Task: estimate the r²SCAN result for La6Ir3Au (space group P2_1/m) (remark: metallic, and in good metals electrons carry most of the heat).
Answer: bulk/shear modulus ratio 3.43, compressional wave velocity 2.87 km s⁻¹, shear-wave speed c_s 1.32 km s⁻¹, average acoustic velocity 1.48 km s⁻¹, Debye characteristic temperature 142 K and κ_L,min 0.32 W m-1 K-1

Q: What does r²SCAN give for CaHo2S4 (space group Pnma)?
A: The bulk/shear modulus ratio is 1.98, the compressional wave velocity is 4.77 km s⁻¹, the shear-wave speed c_s is 2.62 km s⁻¹, the average acoustic velocity is 2.92 km s⁻¹, the Debye characteristic temperature is 304 K and the κ_L,min is 0.68 W m-1 K-1.

Task: estimate the r²SCAN+U result for SrNi2(PO4)2 (space group R-3).
Answer: bulk/shear modulus ratio 1.52, compressional wave velocity 5.89 km s⁻¹, shear-wave speed c_s 3.48 km s⁻¹, average acoustic velocity 3.86 km s⁻¹, Debye characteristic temperature 513 K and κ_L,min 1.4 W m-1 K-1

Q: What does r²SCAN give for HfZr2Ni3Al3 (space group Amm2) (remark: metallic, and in good metals electrons carry most of the heat)?
A: The bulk/shear modulus ratio is 2.06, the compressional wave velocity is 5.86 km s⁻¹, the shear-wave speed c_s is 3.19 km s⁻¹, the average acoustic velocity is 3.55 km s⁻¹, the Debye characteristic temperature is 423 K and the κ_L,min is 1.1 W m-1 K-1.

Task: estimate the r²SCAN result for SrB2O4 (space group Pbcn).
Answer: bulk/shear modulus ratio 1.94, compressional wave velocity 6.19 km s⁻¹, shear-wave speed c_s 3.42 km s⁻¹, average acoustic velocity 3.81 km s⁻¹, Debye characteristic temperature 492 K and κ_L,min 1.4 W m-1 K-1

Q: What does r²SCAN+U+rVV10 give for hydrazinium nickel sulfate (space group P-1)?
A: The bulk/shear modulus ratio is 2.53, the compressional wave velocity is 5.60 km s⁻¹, the shear-wave speed c_s is 2.85 km s⁻¹, the average acoustic velocity is 3.19 km s⁻¹, the Debye characteristic temperature is 470 K and the κ_L,min is 1.5 W m-1 K-1.

Q: What does r²SCAN+U give for CaV2O4 (space group P1)?
A: The bulk/shear modulus ratio is 3.87, the compressional wave velocity is 7.11 km s⁻¹, the shear-wave speed c_s is 3.12 km s⁻¹, the average acoustic velocity is 3.52 km s⁻¹, the Debye characteristic temperature is 457 K and the κ_L,min is 1.4 W m-1 K-1.

Q: What does r²SCAN give for La3CoGa (space group C2/m) (remark: metallic, and in good metals electrons carry most of the heat)?
A: The bulk/shear modulus ratio is 2.63, the compressional wave velocity is 2.99 km s⁻¹, the shear-wave speed c_s is 1.50 km s⁻¹, the average acoustic velocity is 1.69 km s⁻¹, the Debye characteristic temperature is 167 K and the κ_L,min is 0.37 W m-1 K-1.

Task: estimate the r²SCAN result for Y2Sc2Sn2C (space group I4/mmm) (remark: metallic, and in good metals electrons carry most of the heat).
Answer: bulk/shear modulus ratio 1.44, compressional wave velocity 5.40 km s⁻¹, shear-wave speed c_s 3.25 km s⁻¹, average acoustic velocity 3.59 km s⁻¹, Debye characteristic temperature 376 K and κ_L,min 0.82 W m-1 K-1

Task: estimate the r²SCAN result for Sr3Au2Al4 (space group C2/m) (remark: metallic, and in good metals electrons carry most of the heat).
Answer: bulk/shear modulus ratio 2.20, compressional wave velocity 3.83 km s⁻¹, shear-wave speed c_s 2.04 km s⁻¹, average acoustic velocity 2.28 km s⁻¹, Debye characteristic temperature 229 K and κ_L,min 0.50 W m-1 K-1

Task: estimate the r²SCAN result for La4CoInSb (space group Cmcm) (remark: metallic, and in good metals electrons carry most of the heat).
Answer: bulk/shear modulus ratio 2.01, compressional wave velocity 3.67 km s⁻¹, shear-wave speed c_s 2.01 km s⁻¹, average acoustic velocity 2.24 km s⁻¹, Debye characteristic temperature 211 K and κ_L,min 0.43 W m-1 K-1

Q: What does r²SCAN give for Ca2NiC2 (space group C2/c) (remark: metallic, and in good metals electrons carry most of the heat)?
A: The bulk/shear modulus ratio is 2.72, the compressional wave velocity is 5.53 km s⁻¹, the shear-wave speed c_s is 2.74 km s⁻¹, the average acoustic velocity is 3.08 km s⁻¹, the Debye characteristic temperature is 356 K and the κ_L,min is 0.92 W m-1 K-1.

Task: estimate the r²SCAN result for BaY2MgO5 (space group Immm).
Answer: bulk/shear modulus ratio 1.70, compressional wave velocity 6.60 km s⁻¹, shear-wave speed c_s 3.79 km s⁻¹, average acoustic velocity 4.21 km s⁻¹, Debye characteristic temperature 524 K and κ_L,min 1.4 W m-1 K-1

Task: estimate the r²SCAN result for LaRh2Al10 (space group Cmcm) (remark: metallic, and in good metals electrons carry most of the heat).
Answer: bulk/shear modulus ratio 1.53, compressional wave velocity 6.77 km s⁻¹, shear-wave speed c_s 4.00 km s⁻¹, average acoustic velocity 4.43 km s⁻¹, Debye characteristic temperature 518 K and κ_L,min 1.3 W m-1 K-1

Task: estimate the r²SCAN result for NpZr3N6 (space group R-3).
Answer: bulk/shear modulus ratio 2.50, compressional wave velocity 6.63 km s⁻¹, shear-wave speed c_s 3.38 km s⁻¹, average acoustic velocity 3.79 km s⁻¹, Debye characteristic temperature 475 K and κ_L,min 1.3 W m-1 K-1

Q: What does r²SCAN give for SrGaAsO (space group P6_3mc)?
A: The bulk/shear modulus ratio is 1.70, the compressional wave velocity is 4.84 km s⁻¹, the shear-wave speed c_s is 2.78 km s⁻¹, the average acoustic velocity is 3.09 km s⁻¹, the Debye characteristic temperature is 335 K and the κ_L,min is 0.77 W m-1 K-1.